DFT results

Calculations on L12 Pt3Y (Pm-3m, no. 221) with r2SCAN yield an electron-phonon coupling constant λ of 0.278 and an electrons' mean free path at 300 K of 11.36 nm.
Calculations on RbNaSeO3 (P63mc) with PBE yield a density of 3.63 g/cm³, an energy above competing phases of 31 meV/atom and a cohesive energy of 3.73 eV/atom.
In experiments on GeS2 (phase not stated), the band gap is 3.4 eV. Calculations on GeS2-II with HSE06 yield a calculated band gap of 3.6 eV.
With rev-vdW-DF2, we obtain for a sheet of PdSeO3 (P21/m) (1 layer) a cleavage energy of 0.4 J/m².
Calculations on Sn3Pt2NiMg3 (P3m1, no. 156) with r2SCAN yield a share of sunlight that a flat surface absorbs of 27 %, a plasmonic quality −ε1/ε2 at 633 nm of 1.47, a reflectance at 633 nm of 73 %, a transmittance of daylight through a film 10 nm thick of 50 %, a contrast of the reflectance between polarisations at 633 nm of 1 points and a mean ε2 of the transitions between bands from 800 to 2500 nm of 23.5.
With r2SCAN, we obtain for TiMnCo3Sn2 (R3m) a density of 8.12 g/cm³, a cohesive energy of 4.29 eV/atom and a states at Fermi level of 0.30 per eV per atom.
With r2SCAN, we obtain for Pb2Cs3F7 (Cmc2_1, no. 36) (remark: without LO-TO splitting) a highest zone-center phonon frequency of 403 cm⁻¹.
With PBE, we obtain for a (010)-oriented surface of NiTiGe (Pnma, no. 62) (3.8 Å thin film) a surface energy of 1.8 J/m².